Simulation summary

| compound | symmetry | system | theory | remark | result |
|---|---|---|---|---|---|
| WMo11 | Immm, no. 71 | +1.8% shear strain between [001] and [010] | EAM (force field) | - | strain-induced change in total energy 1.845 meV atom⁻¹; shear stress component 2.098 GPa |
| Ba2ZnAsBi | P2_1/m, no. 11 | -1% biaxial strain in the (010) plane | PET-MAD-S 1.6 (machine-learned potential) | - | strain-induced change in total energy 1.235 meV atom⁻¹; average in-plane stress (σxx + σyy)/2 (tensile > 0) -0.546 GPa |
| BaSrTe2 | P4/mmm | -2% uniaxial strain along [001] | r2SCAN | - | strain-induced change in total energy 4.311 meV atom⁻¹; uniaxial normal stress (compression negative) -1.700 GPa |
| KLaSn2O6 | I-42m, no. 121 | -2% biaxial strain in the (001) plane | r2SCAN | - | strain-induced change in total energy 10.61 meV atom⁻¹; average in-plane stress (σxx + σyy)/2 (tensile > 0) -6.279 GPa |
| HfSnS4 | P3m1, no. 156 | -1.5% biaxial strain in the (0001) plane | MACE-MPA-0+D3(BJ) (machine-learned potential) | - | strain-induced change in total energy 5.741 meV atom⁻¹; average in-plane stress (σxx + σyy)/2 (tensile > 0) -2.879 GPa |
| Li3CeBi2 | P-3m1, no. 164 | -1.5% biaxial strain in the (10-10) plane | PET-OMat-S (machine-learned potential) | - | strain-induced change in total energy 2.571 meV atom⁻¹; average in-plane stress (σxx + σyy)/2 (tensile > 0) -1.142 GPa |
| Ca2CdIBr5 | Cm, no. 8 | -1.2% uniaxial strain along [010] | r2SCAN+D3(BJ) | - | strain-induced change in total energy 0.574 meV atom⁻¹; uniaxial normal stress (compression negative) -0.468 GPa |
| LiAgAl2Sn2Se8 | Imm2, no. 44 | +0.5% uniaxial strain along [001] | r2SCAN+rVV10 | - | strain-induced change in total energy 0.068 meV atom⁻¹; uniaxial normal stress (compression negative) 0.194 GPa |
| K3HCl2 | P-3m1 | +1.5% uniaxial strain along [11-20], other dimensions held | LDA | - | strain-induced change in total energy 0.569 meV atom⁻¹; uniaxial normal stress (compression negative) 0.468 GPa |
| In2Ga5P6Sb | R3m, no. 160 | +2.25% biaxial strain in the (0001) plane | PET-OMAD-S (machine-learned potential) | - | strain-induced change in total energy 9.741 meV atom⁻¹; average in-plane stress (σxx + σyy)/2 (tensile > 0) 2.974 GPa |
| full-Heusler Co2FeAl | - | -3% biaxial strain in the (001) plane | EAM (force field) | - | strain-induced change in total energy 10.83 meV atom⁻¹; average in-plane stress (σxx + σyy)/2 (tensile > 0) -4.266 GPa |
| CrPtPdNi | P2/m | +0.8% biaxial strain in the (010) plane | SevenNet-l3i5 (machine-learned potential) | - | strain-induced change in total energy 1.659 meV atom⁻¹; average in-plane stress (σxx + σyy)/2 (tensile > 0) 2.453 GPa |
| La2PtPdP2 | P-6m2, no. 187 | -2% biaxial strain in the (0001) plane | PET-OMat-S (machine-learned potential) | - | strain-induced change in total energy 11.28 meV atom⁻¹; average in-plane stress (σxx + σyy)/2 (tensile > 0) -4.121 GPa |
| ordered Ga0.75Al0.25P0.25As0.75 | P3m1, no. 156 | +1% biaxial strain in the (0001) plane | AM05 | - | strain-induced change in total energy 2.116 meV atom⁻¹; average in-plane stress (σxx + σyy)/2 (tensile > 0) 1.629 GPa |
| LaBrClI | Pm | +2.25% shear strain between [100] and [010] | r2SCAN+SOC | - | strain-induced change in total energy 1.078 meV atom⁻¹; shear stress component 0.474 GPa |
| LiI | P-3m1, no. 164 | -1% uniaxial strain along [1-100] | r2SCAN+D3(BJ) | - | strain-induced change in total energy 0.117 meV atom⁻¹; uniaxial normal stress (compression negative) -0.116 GPa |
| CsInBr3 | Imm2, no. 44 | -1.5% biaxial strain in the (001) plane | SevenNet-0 (machine-learned potential) | - | strain-induced change in total energy 0.946 meV atom⁻¹; average in-plane stress (σxx + σyy)/2 (tensile > 0) -0.229 GPa |
| Li2O | Fm-3m | +1.6% uniaxial strain along [110] | r2SCAN | - | strain-induced change in total energy 0.127 meV atom⁻¹; uniaxial normal stress (compression negative) 2.716 GPa |
| FeAuF6 | R-3, no. 148 | +0.8% biaxial strain in the (10-10) plane | MACE-MPA-0 (machine-learned potential) | - | strain-induced change in total energy -20.03 meV atom⁻¹; average in-plane stress (σxx + σyy)/2 (tensile > 0) -1.031 GPa |
| ZrS2Br2 | C2/m | -1% biaxial strain in the (001) plane | BEEF-vdW | - | strain-induced change in total energy 1.409 meV atom⁻¹; average in-plane stress (σxx + σyy)/2 (tensile > 0) -0.732 GPa |
| monoclinic Cu2GeS3 | Cc, no. 9 | +1.5% biaxial strain in the (001) plane, other dimensions held | PBEsol | - | strain-induced change in total energy 5.038 meV atom⁻¹; average in-plane stress (σxx + σyy)/2 (tensile > 0) 2.894 GPa |
| orthorhombic Bi2Se3 | Pnma, no. 62 | +1.5% uniaxial strain along [010], other dimensions held | GFN1-xTB (tight binding) | doubtful: it relaxed to a cell whose proportions differ from the given one's by over 8% | strain-induced change in total energy 1.758 meV atom⁻¹; uniaxial normal stress (compression negative) 1.471 GPa |
| gahnite (ZnAl2O4) | - | -1.5% biaxial strain in the (001) plane, other dimensions held | PBEsol | - | strain-induced change in total energy 6.628 meV atom⁻¹; average in-plane stress (σxx + σyy)/2 (tensile > 0) -7.217 GPa |
| M'-YTaO4 | P2/c, no. 13 | -2% biaxial strain in the (100) plane | CHGNet 0.3.0 (machine-learned potential) | - | strain-induced change in total energy 6.561 meV atom⁻¹; average in-plane stress (σxx + σyy)/2 (tensile > 0) -4.173 GPa |
| ZrTe | P4/nmm, no. 129 | -2.4% biaxial strain in the (001) plane | HSE06+D3(BJ) | doubtful | strain-induced change in total energy 20.68 meV atom⁻¹ |
| wolframite-type GaTaO4 | P2/c | +1% biaxial strain in the (010) plane | PET-OMAD-S (machine-learned potential) | - | strain-induced change in total energy 2.263 meV atom⁻¹; average in-plane stress (σxx + σyy)/2 (tensile > 0) 3.389 GPa |
| Na5NpO6 | C2/m, no. 12 | +2.25% biaxial strain in the (100) plane, other dimensions held | PET-OMat-S+D3(BJ) (machine-learned potential) | - | strain-induced change in total energy 5.524 meV atom⁻¹; average in-plane stress (σxx + σyy)/2 (tensile > 0) 2.949 GPa |
| Pt3TeS5 | Cm, no. 8 | -3% uniaxial strain along [010] | BEEF-vdW | - | strain-induced change in total energy 7.507 meV atom⁻¹; uniaxial normal stress (compression negative) -3.463 GPa |
| ordered Sc0.5In0.5N | I4_1/amd, no. 141 | +1.5% biaxial strain in the (001) plane | rev-vdW-DF2 | - | strain-induced change in total energy 4.567 meV atom⁻¹; average in-plane stress (σxx + σyy)/2 (tensile > 0) 4.151 GPa |
| ordered HgSe0.75S0.25 | Amm2, no. 38 | -1.5% uniaxial strain along [010] | r2SCAN | - | strain-induced change in total energy 0.743 meV atom⁻¹; uniaxial normal stress (compression negative) -0.520 GPa |
| In3Al2P2N2As | Pm, no. 6 | +2% uniaxial strain along [001] | r2SCAN | - | strain-induced change in total energy 3.465 meV atom⁻¹; uniaxial normal stress (compression negative) 2.926 GPa |
| Ga2SbS4 | I4/m, no. 87 | +2.4% biaxial strain in the (001) plane, other dimensions held | r2SCAN | - | strain-induced change in total energy 3.580 meV atom⁻¹; average in-plane stress (σxx + σyy)/2 (tensile > 0) 0.847 GPa |